Calculated properties

MnCoNaRbSe$_3$ (space group C2, monoclinic)
functional: DFT (r2SCAN)
cell volume V (Z = 4): 818.4 Å³